First-principles data

Y3CuO in Pnma
functional: r²SCAN
unit cell volume (Z = 4): 407.0 Å³

TaP in Fm-3m
functional: HSE06
unit-cell volume (Z = 4): 127.0 Å³

ZrRuCoIn in F-43m
functional: r²SCAN-L
volume of the conventional unit cell (16 atoms): 258.7 Å³

Zr8FeCoZn2 in I4/mmm
functional: PBEsol
unit cell volume: 447.3 Å³
number of atoms in the cell: 24

hexagonal NiSe in P63/mmc
functional: MACE-MPA-0 (machine-learned potential)
conventional cell volume: 62.36 Å³
number of formula units Z: 2

Sn3GeS4 in Pm
functional: LDA
unit-cell volume: 176.8 Å³
number of formula units Z: 1

Ti2P2TeSe in Imm2
functional: HSE06
volume of the conventional unit cell: 207.8 Å³
number of atoms in the cell: 12

GaAl3As4 in Cm
functional: r²SCAN
unit cell volume: 365.6 Å³
number of formula units Z: 2

NaC5H2O5N3·2H2O in P-1
functional: HSE06
unit cell volume (Z = 2): 550.0 Å³

C16H2Br2F10N4 in P-1
functional: PET-OMat-S+D3(BJ) (machine-learned potential)
volume of the unit cell (34 atoms): 436.4 Å³

MgCu2SnTe4 in P-42m
functional: LDA
conventional cell volume (8 atoms): 228.4 Å³

CoSb2S2O4F12 in P-1
functional: r²SCAN+U+rVV10
volume of the conventional unit cell (21 atoms): 306.0 Å³
volume per atom: 14.57 Å³

3R-NbSe2
functional: r²SCAN+D3(BJ)
cell volume V (hexagonal axes): 198.4 Å³
number of atoms in the cell: 9

BaSrZr2Nb2Ge2O2 in P4/nmm
functional: r²SCAN
unit cell volume (20 atoms): 381.4 Å³
volume per atom: 19.07 Å³

Sc8C3NSe3 in R-3m
functional: r²SCAN
unit cell volume (hexagonal axes, Z = 3): 748.8 Å³

Ba2LuBiO6 in R-3
functional: r²SCAN
unit-cell volume (hexagonal axes): 467.2 Å³
number of atoms in the cell: 30

SbFeO3 in Pm
functional: HSEsol
remark: not the ground state
cell volume V: 65.10 Å³
number of atoms in the cell: 5

BaZn2O3 in Immm
functional: SevenNet-l3i5 (machine-learned potential)
unit cell volume: 167.4 Å³
number of formula units Z: 2
volume per atom: 13.95 Å³

TaW2 in C2/m
functional: PET-OMat-S (machine-learned potential)
volume of the unit cell: 201.2 Å³
number of formula units Z: 4

FeVO3 in P6_3/mmc
functional: r²SCAN
volume of the conventional unit cell (Z = 2): 104.3 Å³

Pd3Se4 in C2/m
functional: PBEsol
conventional cell volume: 264.8 Å³
number of formula units Z: 2

Ca3CoMnO6 in R-3c
functional: r²SCAN
unit cell volume (hexagonal axes, Z = 6): 757.8 Å³
volume per atom: 11.48 Å³

Ni3PtAg2Cu2Al8 in Fmm2
functional: EAM (force field)
cell volume V (Z = 4): 955.2 Å³

In2O3 in R-3
functional: BLYP+D3(BJ)
cell volume (hexagonal axes, 30 atoms): 424.1 Å³